r2SCAN meta-GGA run on Ti₃SnO₈ [P2, No. 3] finished: cell volume = 130.2 Å³, number of formula units Z = 1
HSE06 hybrid DFT run on MnS2 [P42/mnm] (remark: doubtful: this method may have relaxed the cell to another structure than the given one) finished: cell volume = 111.2 Å³, number of formula units Z = 2
r²SCAN+rVV10 run on TaZnGa₂ [P4/mmm, No. 123] finished: cell volume (Z = 1) = 60.60 Å³
rev-vdW-DF2 run on Cl [P2₁/c, No. 14] finished: cell volume = 105.3 Å³, number of atoms in the cell = 4
DFT (PBEsol) run on Mn₂Ni₃Zn [P-3m1, No. 164] finished: cell volume = 139.6 Å³, number of atoms in the cell = 12, volume per atom = 11.63 Å³
HISS run on ScMnGe [Pnma] (remark: not the ground state) finished: cell volume (Z = 4) = 219.7 Å³
DFT (PBEsol) run on ordered Cd₀.₅Mg₀.₅Se [P4/mmm, No. 123] finished: cell volume (4 atoms) = 86.00 Å³, volume per atom = 21.50 Å³
r2SCAN meta-GGA run on half-Heusler MnCoSb [F-43m] finished: cell volume = 200.0 Å³, number of atoms in the cell = 12
DFT (PBE) run on Fe₂IrNi₅ [I4/mmm, No. 139] finished: cell volume = 187.7 Å³, number of atoms in the cell = 16
r²SCAN+rVV10 run on LaHfNi [P4/nmm, No. 129] finished: cell volume (Z = 2) = 134.6 Å³, volume per atom = 22.43 Å³
r²SCAN+rVV10 run on CsCuCdSe₂ [Cccm, No. 66] finished: cell volume = 531.4 Å³, number of formula units Z = 4
r2SCAN meta-GGA run on Na₄Cu₃FeO₈ [R-3m, No. 166] finished: cell volume (hexagonal axes, 48 atoms) = 488.2 Å³
MS0 run on CdGeTeO6 [P312] finished: cell volume (9 atoms) = 109.0 Å³
DFT (PBE) run on B1 LaAs finished: cell volume (8 atoms) = 237.8 Å³, volume per atom = 29.72 Å³
r²SCAN+U run on ZnNi₂O₄ [I4₁/a, No. 88] finished: cell volume = 275.2 Å³, number of formula units Z = 4, volume per atom = 9.830 Å³
DFT (PBEsol) run on V₅Ir₄Pd [P4/mmm, No. 123] finished: cell volume = 135.2 Å³, number of formula units Z = 1, volume per atom = 13.52 Å³